| Crystal | Symmetry | Case | Method | Result |
|---|---|---|---|---|
| tetragonal BiAgF$_4$ | I4$_1$/amd | - | r²SCAN | lowest zone-center optical phonon frequency (negative if imaginary) 59.45 cm^-1; average electronic part of the relative permittivity 3.181; mean long-wavelength refractive index 1.784; Δn (n$_e$ − n$_o$) 0.027 |
| PdAu2F8 | P21/c | (11-1) surface, ending in half a plane of F over F (out of AuF), Au (out of AuF), half a plane of F and F, from the bulk band edges | r²SCAN | valence band maximum below the vacuum level 8.71 eV |
| Ba4IrSn | C2/c | - | r²SCAN | total spin mag. moment incl. SO coupling 0.81 μB per formula unit |
| MgMnRhCu | I-4m2 | - | r²SCAN | largest sphere-integrated spin magnetic moment 3.93 μ_B |
| orthorhombic Zr$_2$Sb$_2$S$_7$ | Imm2 | - | r²SCAN+rVV10 | convex hull distance ΔE$_{hull}$ 88 meV per atom; E$_{coh}$ per atom 4.59 eV/atom; density 3.83 g/cc; ΔH$_f$ (incl. SOC) -1.033 eV/atom |
| orthorhombic SnAlV$_4$ | Cmmm | - | r²SCAN | resistivity–mean free path product along the worst axis 143 ×10⁻¹⁶ Ω m² |
| orthorhombic CdAg$_2$GeTe$_2$Se$_2$ | Fmm2 | - | r²SCAN+rVV10 | average phonon frequency of the Ag atoms 78 cm^-1; average phonon frequency of the Cd atoms 88 cm^-1; average phonon frequency of the Ge atoms 183 cm^-1; average phonon frequency of the Te atoms 110 cm^-1; average phonon frequency of the Se atoms 144 cm^-1 |
| triclinic Pb$_2$Se$_5$ | P1 | hole transport | HSE06 + spin-orbit coupling | maximum PF/τ at room temperature with a Seebeck coefficient of at least 100 μV/K in magnitude 4.9 ×10¹⁰ W/(m K² s) |
| Co$_2$FeSi (110)/LaRh$_2$ (110) | - | - | r²SCAN+rVV10 | interface separation energy 3.51 J/m2; minimum interfacial distance 2.35 angstrom; work function difference (Co$_2$FeSi minus LaRh$_2$) 1.16 eV |
| RbNaNi2Ir2AlSi3 | P4mm | - | r²SCAN+rVV10 | net magnetic moment μ 0.00 Bohr magnetons per atom |
| tetragonal AlHfC$_2$ | P4/mmm | - | GGA-PBEsol | bulk elastic modulus 208 GPa |
| Ce6RuBr10 | P-1 | - | r²SCAN+U | per-atom electron population of the occupied Ce(5d) states 1.8; occupied Ce 5d band centre relative to the VBM -3.25 eV; per-atom electron population of the occupied Ce(4f) states 1.2; occupied Ce 4f band centre relative to the VBM -1.43 eV; per-atom electron population of the occupied Ru(4d) states 7.2; occupied Ru 4d band centre relative to the VBM -2.37 eV |